{"formula": "NiTl2F6", "sg": "P-3m1", "xc": "DFT (PBEsol)", "volume of the conventional unit cell [Å³]": 129.2, "number of formula units Z": 1, "volume per atom [Å³]": 14.36}
{"formula": "MgCN2", "sg": "P63/mmc", "xc": "DFT (PBEsol)", "conventional cell volume (8 atoms) [Å³]": 86.82}
{"formula": "niobium zirconium vanadium nitride NbZrVN3", "sg": "Fmm2", "xc": "DFT (PBE)", "unit cell volume [Å³]": 260.1, "number of atoms in the cell": 24}
{"formula": "scandium rhodium oxide ScRhO3", "sg": "R3c", "xc": "vdW-DF-cx", "volume of the conventional unit cell (hexagonal axes, 30 atoms) [Å³]": 330.3, "volume per atom [Å³]": 11.01}
{"formula": "Cu3Al", "sg": "Imm2", "xc": "PET-OMat-S (machine-learned potential)", "volume of the unit cell [Å³]": 99.72, "number of atoms in the cell": 8, "volume per atom [Å³]": 12.46}
{"formula": "LiS (lithium persulfide)", "sg": "P-6m2", "xc": "PET-OMAD-S (machine-learned potential)", "unit cell volume (4 atoms) [Å³]": 65.02}
{"formula": "intermetallic MoNi", "sg": "P4/mmm", "xc": "DFT-LDA", "unit cell volume (2 atoms) [Å³]": 24.98}
{"formula": "Ba4BrGeITe", "sg": "P2/m", "xc": "HSE06 hybrid DFT", "unit cell volume [Å³]": 344.9, "number of atoms in the cell": 8}
{"formula": "intermetallic Zr2Co2Sn", "sg": "Cmmm", "xc": "PET-OMat-S (machine-learned potential)", "unit-cell volume (Z = 2) [Å³]": 176.4}
{"formula": "sodium thallium oxide NaTlO2", "sg": "R-3m", "xc": "r2SCAN meta-GGA", "cell volume (hexagonal axes, 12 atoms) [Å³]": 161.2, "volume per atom [Å³]": 13.43}
{"formula": "iron germanide Fe2Ge", "sg": "Pbcm", "xc": "r²SCAN+rVV10", "unit cell volume [Å³]": 150.4, "number of atoms in the cell": 12, "volume per atom [Å³]": 12.53}
{"formula": "Hg5S3Se2SnTe", "sg": "Cm", "xc": "r2SCAN meta-GGA", "cell volume V (Z = 2) [Å³]": 610.7}
{"formula": "intermetallic Ba2Mg17Co4", "sg": "I-42m", "xc": "DFT (PBE)", "conventional cell volume [Å³]": 992.2, "number of formula units Z": 2}
{"formula": "intermetallic Er6Ga2Al", "sg": "Pnma", "xc": "r²SCAN+rVV10", "unit cell volume [Å³]": 877.7, "number of formula units Z": 4}
{"formula": "Ag5BiS3Se", "sg": "P-1", "xc": "r²SCAN+rVV10", "unit-cell volume [Å³]": 1676, "number of formula units Z": 8}
{"formula": "GeP2 (germanium diphosphide)", "sg": "Pa-3", "xc": "DFT (PBEsol)", "unit cell volume (12 atoms) [Å³]": 208.5}
{"formula": "barium manganese oxide Ba3MnO4", "sg": "R-3c", "xc": "r²SCAN+rVV10", "unit cell volume (hexagonal axes) [Å³]": 895.2, "number of formula units Z": 6, "volume per atom [Å³]": 18.65}
{"formula": "K2PtCl6-type rubidium hexachlorozirconate", "xc": "r²SCAN+rVV10", "unit cell volume (36 atoms) [Å³]": 1018}
{"formula": "SiO2 (silicon dioxide)", "sg": "C2/m", "xc": "DFT (PBEsol)", "unit cell volume (Z = 24) [Å³]": 1372}
{"formula": "Er2W3O12", "sg": "Ia-3d", "xc": "PBE0", "cell volume V (Z = 8) [Å³]": 2588, "volume per atom [Å³]": 19.03}
{"formula": "intermetallic YPd2Zn5", "sg": "Immm", "xc": "r2SCAN meta-GGA", "unit cell volume (16 atoms) [Å³]": 271.0}
{"formula": "Hg4SSe2Te", "sg": "P-4m2", "xc": "Stillinger-Weber (force field)", "cell volume (8 atoms) [Å³]": 228.9}
{"formula": "C2SiTa", "sg": "P6_3mc", "xc": "DFT (PBE)", "unit cell volume [Å³]": 98.75, "number of formula units Z": 2}
{"formula": "intermetallic TiSn", "sg": "Pnma", "xc": "TM", "volume of the unit cell (Z = 4) [Å³]": 157.9}
{"formula": "Nd3PS2", "sg": "Immm", "xc": "r2SCAN meta-GGA", "conventional cell volume [Å³]": 293.9, "number of atoms in the cell": 12}
{"formula": "C11H9N3", "sg": "P-1", "xc": "r²SCAN+rVV10", "unit cell volume [Å³]": 435.2, "number of formula units Z": 2, "volume per atom [Å³]": 9.460}
{"formula": "Pb2HfTiO6", "sg": "P4mm", "xc": "DFT (PBE)", "unit-cell volume [Å³]": 140.4, "number of atoms in the cell": 10, "volume per atom [Å³]": 14.04}
{"formula": "intermetallic Ti3Ru", "sg": "Pm-3n", "xc": "DFT-LDA", "conventional cell volume [Å³]": 117.7, "number of atoms in the cell": 8}
{"formula": "intermetallic MgMoIr2", "sg": "P4/mmm", "xc": "r2SCAN meta-GGA", "cell volume [Å³]": 59.51, "number of formula units Z": 1}
{"formula": "GeMg2O6Si", "sg": "C2/m", "xc": "DFT (PBEsol)", "conventional cell volume [Å³]": 173.7, "number of formula units Z": 2}
{"formula": "lithium vanadium oxide LiV4O6", "sg": "Ia-3", "xc": "r2SCAN meta-GGA", "unit-cell volume [Å³]": 874.7, "number of formula units Z": 8, "volume per atom [Å³]": 9.940}
{"formula": "intermetallic Sc3CoAg2", "sg": "Cmmm", "xc": "SevenNet-0 (machine-learned potential)", "cell volume (24 atoms) [Å³]": 449.5, "volume per atom [Å³]": 18.73}